Simulation summary

| Crystal | Symmetry | Case | Method | Remark | Result |
|---|---|---|---|---|---|
| barium chromium niobium sulfide (Ba2CrNbS6) | C2/m, No. 12 | - | DFT-r2SCAN | - | Ba 5p electron count per atom (filled states) 6.0; occupied Ba 5p band centre relative to the VBM -12.38 eV; Cr 3d electron count per atom (filled states) 4.7; occupied Cr 3d band centre relative to the VBM -2.23 eV; Nb 4d electron count per atom (filled states) 3.8; S 3p electron count per atom (filled states) 4.9 |
| scandium platinum gallium silicide (ScPtGaSi) | Cmc2_1, No. 36 | - | DFT-r2SCAN | - | ε2^inter(3 eV) 17; ε2^inter(5 eV) 11 |
| CrIr5 intermetallic | Amm2, No. 38 | (110) surface, 4.6 Å film | PET-OMat-S (machine-learned potential) | - | specific surface energy 2.80 J/m2 |
| P63/mmc Cr2AlC(0001) on P-62m TaN(10-10) | - | - | r2SCAN+rVV10 | - | work per unit area to separate the interface into two free surfaces 4.57 J/m2; shortest nearest-neighbour distance across the interface 1.90 angstrom; work function difference (film minus the substrate) 0.0161 eV |
| Li2Lu2Pd2SiGe | R3m, No. 160 | 2 + 2 superlattice | DFT-PBEsol | - | volume 15.8 Å^3/atom |
| PdPtSb2 | P-3m1 | - | DFT-r2SCAN | - | ε′(633 nm) -14; imaginary part of the dielectric function at 633 nm 19 |
| Ti3Pd5 | P4/mmm | -1.5% biaxial strain in the (001) plane | DFT-PBEsol | - | frequency of the lowest Γ-point optical mode (negative values denote imaginary frequencies) 70.88 cm-1 |
| tin silicide (SnSi15) | P3m1, No. 156 | neutral Si_i defect, 64-atom cell | GFN1-xTB (tight binding) | doubtful: a label or description may not fit the structure that was computed | DOS within ~0.4 eV of EF 0.142 states/eV per atom |